Simulation summary

| Compound | Space group | Theory | Remark | net magnetic moment per f.u. [μB] |
|---|---|---|---|---|
| Zn3Mn2VTi2 | Amm2, #38 | revPBE | doubtful; another spin order may be lower | 3.74 |
| NiCo5 | P4/mmm, #123 | r2SCAN+SOC | - | 9.95 |
| Hf2CrCN2 | I4mm | GGA-PBEsol | another spin order may be lower | 2.62 |
| Zr2CoNaF11 | C2/m, #12 | HSE06 hybrid DFT | other calculations of this phase find no net moment | 3.0 |
| Ba4SrH4(CN2)3 | R-3m, #166 | r2SCAN meta-GGA | - | 0.00 |
| Nb2GeB2 | P-6m2 | r2SCAN meta-GGA | - | 0.00 |
| In2B | R-3m | r2SCAN meta-GGA | - | 0.00 |
| Hf3AlO | Cmcm | r2SCAN+rVV10 | - | 0.00 |
| MnN | P-1, #2 | r2SCAN meta-GGA | - | 0.00 |
| TiErSi | P4/nmm, #129 | r2SCAN meta-GGA | 4f moments left out | 0.5 |
| Cd4BeS5 | I-4 | r2SCANh | - | 0.00 |
| MoW2O7 | Cmmm, #65 | r2SCAN+U+rVV10 | - | 4.0 |